reidite (ZrSiO$_{4}$), Nb incorporated on the Zr sublattice (Nb$_\text{Zr}$) / HSE06 hybrid DFT / trap level E$_{t}$ − E$_{v}$ (1+/0) 3.08 eV / trap depth E$_{c}$ − E$_{t}$ (1+/0) 2.90 eV / trap level E$_{t}$ − E$_{v}$ (0/1-) 5.45 eV
Li4PTe [P-1] / r2SCAN meta-GGA / formation energy from the elements -0.91 eV atom⁻¹